Computed values

- La2SeH4 [R-3m]: HSE calculated direct gap Eg,dir 2.918 eV